First-principles data

Task: estimate the a search for hops corrected in HSE06 (with a learned potential, which alone relaxed some or all structures) result for LiCa3OsO6 (R-3c) (ion: Cu, by: interstitial, directions: 1).
Answer: HSE06 diffusion barrier for interstitial copper along the most favourable path 0.74 eV

Q: What does a search for hops corrected in HSE06 (with a learned potential, which alone relaxed some or all structures) give for 4H-BaMnO3 (#194) (ion: Cu, by: interstitial, directions: 1)?
A: The HSE06 diffusion barrier for interstitial copper along the most favourable path is 2.75 eV.